At the r2SCAN meta-GGA level, BeFe2O4 (space group Pnma, orthorhombic) shows a unit-cell volume of 261.5 Å³ and a number of atoms in the cell of 28.
According to r2SCAN meta-GGA, BaCuAgGe2 (space group I-4m2) has a volume of the unit cell (Z = 2) of 215.5 Å³.
At the GGA-PBEsol level, NaInSi2O6 (space group C2/c, monoclinic) shows a cell volume V of 470.8 Å³, a number of atoms in the cell of 40 and a volume per atom of 11.77 Å³.
At the r2SCAN meta-GGA level, KLiWO4 (space group Cc, monoclinic) shows a cell volume V of 469.0 Å³ and a number of formula units Z of 4.